{"formula": "M-type holmium orthotantalate", "case": "Ho self-interstitial (Hoᵢ)", "xc": "r²SCAN with HSE06 band edges", "number of unpaired electrons outside 4f shells in charge state +3": 0.00, "number of unpaired electrons outside 4f shells in charge state +2": 1, "number of unpaired electrons outside 4f shells in charge state +1": 0.00, "number of unpaired electrons outside 4f shells in charge state 0": 1, "number of unpaired electrons outside 4f shells in charge state -2": 1}
{"formula": "ordered MgBr₀.₅Cl₁.₅", "sg": "R-3m, No. 166", "case": "Pm at the Mg position (Pm(Mg)), site 3a: 0 0 0", "xc": "r²SCAN+rVV10 with HSE06 band edges", "number of unpaired electrons outside 4f shells in charge state +1": 0.00, "number of unpaired electrons outside 4f shells in charge state 0": 1}
{"formula": "SrGeO₃ (strontium metagermanate)", "sg": "P-1, No. 2", "case": "Er at the Sr position (Er(Sr)), Wyckoff site 2i, x = 0.42, y = 0.85, z = 0.34", "xc": "r²SCAN with HSE06 band edges", "number of unpaired electrons outside 4f shells in charge state +1": 0.00, "number of unpaired electrons outside 4f shells in charge state 0": 1, "number of unpaired electrons outside 4f shells in charge state -1": 0.00}
{"formula": "magnesium aluminium oxide spinel", "sg": "Fd-3m, No. 227", "case": "Pr at the Mg position (Pr(Mg))", "xc": "r²SCAN with HSE06 band edges", "remark": "further charges may be stable", "number of unpaired electrons outside 4f shells in charge state +1": 0.00, "number of unpaired electrons outside 4f shells in charge state 0": 1}
{"formula": "SrSi₇N₁₀", "sg": "Pc, No. 7", "case": "Tb at the Sr position (Tb(Sr))", "xc": "r²SCAN with HSE06 band edges", "number of unpaired electrons outside 4f shells in charge state +1": 0.00, "number of unpaired electrons outside 4f shells in charge state 0": 1, "number of unpaired electrons outside 4f shells in charge state -1": 0.00, "number of unpaired electrons outside 4f shells in charge state -2": 1, "number of unpaired electrons outside 4f shells in charge state -3": 0.00}
{"formula": "SrSi₇P₁₀", "sg": "P1, No. 1", "case": "Sm at the Sr position (Sm(Sr))", "xc": "r²SCAN with HSE06 band edges", "number of unpaired electrons outside 4f shells in charge state +1": 0.00, "number of unpaired electrons outside 4f shells in charge state 0": 1}
{"formula": "WO₃ (tungstia)", "sg": "P2₁/c, No. 14", "case": "Gd at the W position (Gd(W))", "xc": "r²SCAN with HSE06 band edges", "number of unpaired electrons outside 4f shells in charge state -2": 1, "number of unpaired electrons outside 4f shells in charge state -3": 0.00}
{"formula": "xenotime erbium(III) phosphate", "case": "Ca at the Er position (Ca(Er))", "xc": "r²SCAN with HSE06 band edges", "remark": "further charges may be stable", "number of unpaired electrons outside 4f shells in charge state 0": 1, "number of unpaired electrons outside 4f shells in charge state -1": 0.00}